Calculated properties

| Crystal | Symmetry | Method | Result |
|---|---|---|---|
| MgHg2STe2 | P3m1 | DFT (PBEsol) | unit cell volume (Z = 1) 183.1 Å³; volume per atom 30.51 Å³ |
| AuIn2 | Fm-3m | HSE12 | unit cell volume 283.7 Å³; number of atoms in the cell 12 |
| Ge4Te3Se | Pm-3m | DFT (PBEsol) | unit cell volume 197.9 Å³; number of formula units Z 1 |
| Zn4TeSe2S | I-42m | DFT (r2SCAN) | unit cell volume (16 atoms) 371.4 Å³ |
| MgScCu2Ga2 | P-3m1 | r2SCAN+D3(BJ)-ATM+SOC | unit cell volume 94.34 Å³; number of formula units Z 1; volume per atom 15.72 Å³ |
| Sb2SeTe2 | C2/m | r2SCAN+D3(BJ) | unit cell volume 925.8 Å³; number of atoms in the cell 30; volume per atom 30.86 Å³ |
| Ba3In2O5Cl2 | I4/mmm | DFT (r2SCAN) | unit cell volume 454.8 Å³; number of atoms in the cell 24 |
| BaZn2 | Imma | r2SCAN+rVV10 | unit cell volume 300.5 Å³; number of formula units Z 4; volume per atom 25.04 Å³ |
| Ta2NbMoS8 | Pmm2 | r2SCAN+rVV10 | unit cell volume (Z = 1) 232.2 Å³ |
| boron antimonide (BSb) | P42/mnm | PBEsol+D3(BJ) | unit cell volume (8 atoms) 147.4 Å³ |
| CaSnSe2 | P4/mmm | vdW-DF3-opt2 | unit cell volume 105.5 Å³; number of formula units Z 1; volume per atom 26.38 Å³ |
| hexagonal sodium phosphide | P63/mmc | DFT (r2SCAN) | unit cell volume 185.4 Å³; number of formula units Z 2; volume per atom 23.18 Å³ |